First-principles data

- 4H-AlN (P63mc), temperature: 300: Boltzmann equation in r2SCAN average lattice thermal conductivity at 300 K (r2SCAN) 240.0 W/m-K, lattice contribution to the thermal conductivity along the least conducting axis at 300 K, calculated by solving the BTE with the r²SCAN functional 207.27 W/m-K, r2SCAN Boltzmann-transport lattice thermal conductivity anisotropy (highest/lowest direction) at 300 K 1.24, average relative linewidth ⟨Γ/ω⟩ at 300 K from the r2SCAN phonon Boltzmann equation 0.20 %, off-diagonal share of the lattice thermal conductivity at 300 K from r2SCAN Boltzmann transport 0.00 % [experiment: AlN (wurtzite, P63mc): thermal conductivity 2.5 W/(cm K), or 250 W/(m K) (single crystal, 300 K)]